When Ag$_5$CoSn$_2$ in R3m, No. 160 is calculated with PBEsol+DMFT, the Sommerfeld coefficient is 20.056 mJ/(mol K²).
When Cu4Zn5 in I4/mmm is calculated with DFT (r2SCAN), the convex hull distance ΔE$_{hull}$ is 35 meV per atom, the cohesive energy E$_c$ is 2.63 eV per atom, the DOS at the Fermi level is 0.22 per eV per atom, the bare linear specific-heat coefficient γ$_b$ is 4.68 mJ/(mol K²) and the calculated density is 8.50 g/cm³.
We ran DFT (r2SCAN) on ScMoMn in Imma, No. 74 and found that its convex hull distance ΔE$_{hull}$ is 51 meV per atom, its cohesive energy E$_c$ is 4.31 eV per atom, its DOS at the Fermi level is 0.71 per eV per atom, its bare linear specific-heat coefficient γ$_b$ is 5.04 mJ/(mol K²) and its calculated density is 6.40 g/cm³.
We ran DFT (r2SCAN) on Pt$_2$Ta$_9$S$_6$ in P$\bar{6}$2m, No. 189 and found that its convex hull distance ΔE$_{hull}$ is 57 meV per atom, its cohesive energy E$_c$ is 6.78 eV per atom, its DOS at the Fermi level is 0.35 per eV per atom, its bare linear specific-heat coefficient γ$_b$ is 14.1 mJ/(mol K²), its calculated density is 11.51 g/cm³ and its formation energy with SOC is -0.863 eV per atom.
When SrZrBi2 in R-3m is calculated with r²SCAN+rVV10, the convex hull distance ΔE$_{hull}$ is 0.0 meV per atom, the cohesive energy E$_c$ is 4.02 eV per atom, the DOS at the Fermi level is 0.21 per eV per atom, the bare linear specific-heat coefficient γ$_b$ is 1.96 mJ/(mol K²), the calculated density is 7.82 g/cm³ and the formation energy with SOC is -0.756 eV per atom.
We ran PBEsol+DMFT on TiTa$_2$Mn$_3$ in P4/mmm, No. 123 and found that its Sommerfeld coefficient is 18.600 mJ/(mol K²).
We ran PBEsol+DMFT on WMo2O6 in P42/mnm and found that its Sommerfeld coefficient is 11.160 mJ/(mol K²).
When Sc$_4$Fe$_2$In$_5$ in P2/m, No. 10 is calculated with DFT (r2SCAN), the convex hull distance ΔE$_{hull}$ is 90 meV per atom, the cohesive energy E$_c$ is 3.74 eV per atom, the DOS at the Fermi level is 0.63 per eV per atom, the bare linear specific-heat coefficient γ$_b$ is 16.3 mJ/(mol K²) and the calculated density is 6.28 g/cm³.
We ran DFT (r2SCAN) on BaRhSn$_2$Ge in I4mm, No. 107 and found that its convex hull distance ΔE$_{hull}$ is 10 meV per atom, its cohesive energy E$_c$ is 4.21 eV per atom, its DOS at the Fermi level is 0.44 per eV per atom, its bare linear specific-heat coefficient γ$_b$ is 5.25 mJ/(mol K²), its calculated density is 7.38 g/cm³ and its formation energy with SOC is -0.630 eV per atom.
We ran DFT (r2SCAN) on CaYZn$_2$ in Fm$\bar{3}$m, No. 225 and found that its convex hull distance ΔE$_{hull}$ is 29 meV per atom, its cohesive energy E$_c$ is 2.60 eV per atom, its DOS at the Fermi level is 0.59 per eV per atom, its bare linear specific-heat coefficient γ$_b$ is 5.56 mJ/(mol K²) and its calculated density is 4.66 g/cm³.
When NaZnSb in P4/nmm, No. 129 is calculated with DFT (r2SCAN), the convex hull distance ΔE$_{hull}$ is 9 meV per atom, the cohesive energy E$_c$ is 2.11 eV per atom, the DOS at the Fermi level is 0.08 per eV per atom, the bare linear specific-heat coefficient γ$_b$ is 0.57 mJ/(mol K²), the calculated density is 4.80 g/cm³ and the formation energy with SOC is -0.410 eV per atom.
When TaRh2Ga in P4/mmm is calculated with PBEsol+DMFT, the Sommerfeld coefficient is 4.532 mJ/(mol K²).
When Au$_2$NiRhO$_4$ in R$\bar{3}$m, No. 166 (2 + 2 superlattice) is calculated with PBEsol+DMFT (remark: doubtful: the k-mesh, or the interpolation on it, may be too coarse), the Sommerfeld coefficient is 18.064 mJ/(mol K²).
When Cu$_3$Te$_2$ in P4mm, No. 99 is calculated with DFT (r2SCAN), the convex hull distance ΔE$_{hull}$ is 39 meV per atom, the cohesive energy E$_c$ is 3.29 eV per atom, the DOS at the Fermi level is 0.37 per eV per atom, the bare linear specific-heat coefficient γ$_b$ is 4.30 mJ/(mol K²), the calculated density is 7.55 g/cm³ and the formation energy with SOC is -0.042 eV per atom.
When SrPdCuSbAs in P4/nmm is calculated with DFT (r2SCAN), the convex hull distance ΔE$_{hull}$ is 45 meV per atom, the cohesive energy E$_c$ is 3.73 eV per atom, the DOS at the Fermi level is 0.28 per eV per atom, the bare linear specific-heat coefficient γ$_b$ is 3.30 mJ/(mol K²), the calculated density is 7.08 g/cm³ and the formation energy with SOC is -0.692 eV per atom.
We ran DFT (r2SCAN) on TiV2Sn in Ama2 and found that its convex hull distance ΔE$_{hull}$ is 121 meV per atom, its cohesive energy E$_c$ is 4.52 eV per atom, its DOS at the Fermi level is 0.76 per eV per atom, its bare linear specific-heat coefficient γ$_b$ is 7.20 mJ/(mol K²), its calculated density is 6.73 g/cm³ and its formation energy with SOC is -0.199 eV per atom.
When CoRh$_2$Te$_2$ in Ibam, No. 72 is calculated with DFT (r2SCAN), the convex hull distance ΔE$_{hull}$ is 149 meV per atom, the cohesive energy E$_c$ is 4.20 eV per atom, the DOS at the Fermi level is 0.60 per eV per atom, the bare linear specific-heat coefficient γ$_b$ is 7.10 mJ/(mol K²), the calculated density is 9.96 g/cm³ and the formation energy with SOC is -0.156 eV per atom.
We ran r²SCAN, harmonic on Pd$_5$Cd$_2$Tl in I4/mmm, No. 139 and found that its r2SCAN first phonon gap ω$_{top}$/ω$_{bottom}$ (no gap = 1) is 1, its zero-point energy (r2SCAN) is 21.7 meV per atom and its r2SCAN vibrational entropy at 298 K is 330.4 J/(mol K).
We ran DFT (r2SCAN) on Tc5Si3 in I4/mcm and found that its heat capacity C$_v$ at 50 K is 36.8 J/(mol K), its heat capacity C$_v$ at 100 K is 97.6 J/(mol K), its heat capacity C$_v$ at 200 K is 156.0 J/(mol K), its heat capacity C$_v$ at 298 K is 176.8 J/(mol K), its heat capacity C$_v$ at 600 K is 193.6 J/(mol K) and its heat capacity C$_v$ at 1000 K is 197.6 J/(mol K).
We ran PET-OMat, harmonic, at constant volume, on a structure that the potential relaxed and DFT didn't on CaNiIn2O5 in C2/m and found that its harmonic heat capacity at 298 K by a learned potential is 187.2 J/(mol K).
We ran r²SCAN+rVV10 on Rb$_2$In$_2$As$_3$ in C2/m, No. 12 and found that its convex hull distance ΔE$_{hull}$ is 39 meV per atom, its cohesive energy E$_c$ is 2.80 eV per atom, its DOS at the Fermi level is 0.09 per eV per atom, its bare linear specific-heat coefficient γ$_b$ is 1.54 mJ/(mol K²) and its calculated density is 4.79 g/cm³.
We ran DFT (r2SCAN) on AuSn with Cu on 3 of 10 Au sites and found that its volume change relative to the constituent elements is 0.00745 %, its heat of formation (ΔH$_{form}$) is -0.157 eV/atom and its decomposition energy (compound minus competing phases) is -0.0026 eV/atom.
When Cu$_2$Ru$_3$O$_8$ in C2/m, No. 12 is calculated with DFT (r2SCAN), the S$_{vib}$ at 50 K is 12 J/(mol K), the S$_{vib}$ at 100 K is 51 J/(mol K), the S$_{vib}$ at 200 K is 146 J/(mol K), the S$_{vib}$ at 298 K is 233 J/(mol K), the S$_{vib}$ at 600 K is 426 J/(mol K) and the S$_{vib}$ at 1000 K is 584 J/(mol K).
We ran DFT (r2SCAN) on LaTa$_4$N$_6$ in Cmcm, No. 63 and found that its convex hull distance ΔE$_{hull}$ is 78 meV per atom, its cohesive energy E$_c$ is 7.22 eV per atom, its DOS at the Fermi level is 0.19 per eV per atom, its bare linear specific-heat coefficient γ$_b$ is 4.8 mJ/(mol K²), its calculated density is 12.18 g/cm³ and its formation energy with SOC is -1.348 eV per atom.